When triclinic LiCrV(P2O7)2 (space group P1, no. 1) is calculated with r2SCAN+U shifted to the HSE06 gap, the static index of refraction (electronic only) is 1.76, the high-frequency relative permittivity is 3.09, the refractive index at 589 nm is 1.81, the static electronic birefringence is 0.064, the birefringence at a wavelength of 589 nm is 0.080 and the Abbe number is 14.
When orthorhombic La3Y2Au3 (space group Immm, no. 71) is calculated with DFT-r2SCAN, the average partial charge on lanthanum by Bader partitioning is 1.34 e, the average partial charge on yttrium by Bader partitioning is 0.70 e and the average partial charge on gold by Bader partitioning is -1.77 e.
We ran HSEsol+SOC on orthorhombic Sr2Ga2Bi (space group Cmmm, no. 65) and found that its volume is 28.6 Å3/atom.
When VPd2 (space group C2/c) (double counting: fixed, bands: pbesol, kelvin: 600) is calculated with PBEsol+DMFT at 600 K with a fixed double counting, paramagnetic, the DMFT-calculated electronic gap of the paramagnet is 0.0 eV, the DMFT mass enhancement 1/Z is 1.70, the γ per formula unit (DMFT) is 12.3 mJ/(mol K²), the maximum single-axis long-lived local moment of the paramagnetic phase from DMFT is 1.00 μB and the max. local √⟨m_z²⟩ (DMFT) is 2.21 μB.
We ran r2SCAN+rVV10 on TlLaMgBr6 (space group P-31c) and found that its electric field gradient asymmetry η at the magnesium nucleus is 0.00, its abs(CQ) for Mg is 0.666 MHz, its Mg NQR frequency ν_NQR (highest line) is 0.200 MHz, its principal component of the electric field gradient at the bromine site is -9.55 ×10²¹ V/m², its electric field gradient asymmetry η at the bromine nucleus is 0.62 and its abs(CQ) for Br is 71.3 MHz.
When tetragonal AcRuAsH (space group P4/nmm, no. 129) is calculated with DFT-r2SCAN, the real relative permittivity (n² − k²) at 633 nm is 11 and the imaginary dielectric function ε2(633 nm) is 14.
When hexagonal KVI3 (space group P6_3/mmc, no. 194) is calculated with B3LYP (remark: not the ground state), the volume is 42.2 Å3/atom.
When NiCrTe3 (space group R-3) is calculated with DFT-HSE06, the computed bandgap is 0.00 eV.
We ran r2SCAN + SOC on p-type carriers in orthorhombic Y2HfO5 (space group Cmcm, no. 63) and found that its maximum PF/τ at 300 K is 13 ×10¹⁰ W/(m K² s).
We ran DFT-r2SCAN on melilite-type Ba2ZnGe2OS6 and found that its average partial charge on barium by Bader partitioning is 1.55 e, its average partial charge on zinc by Bader partitioning is 1.00 e, its average partial charge on germanium by Bader partitioning is 1.68 e, its average partial charge on oxygen by Bader partitioning is -1.32 e and its average partial charge on sulfur by Bader partitioning is -1.02 e.
We ran r2SCAN+U on tetragonal SnGeVO6 (space group P4_2nm, no. 102) (T = 300 K) and found that its median MFP of heat-carrying phonons is 59 nm, its median heat-carrier speed is 4.1 km s⁻¹ and its median heat-carrier lifetime is 11 ps.
When B82-Zr2Al (space group P6_3/mmc, no. 194) is calculated with DFT-PBEsol, the formation energy per atom is -0.37 eV per atom.
When ZrSSe on MoSe2 is calculated with HSE06 with r2SCAN's spin-orbit shift, the computed band gap of MoSe2 is 1.79 eV and the computed band gap of ZrSSe is 1.38 eV.
When orthorhombic MgScGaS4 (space group Pnma, no. 62) is calculated with DFT-r2SCAN, the formation energy relative to the convex hull is 0.0 meV atom⁻¹, the cohesive energy of the solid is 4.49 eV per atom and the mass density is 3.04 g/cm3.
We ran DFT-r2SCAN on HfZrPd (space group P4/mmm) and found that its formation energy per atom is -0.50 eV per atom.
When rhombohedral Rb2Ba2FeNb3O12 (space group R3m, no. 160) is calculated with PBEsol+U (remark: without LO-TO splitting), the maximum zone-center phonon frequency (no LO-TO splitting) is 818 cm^-1.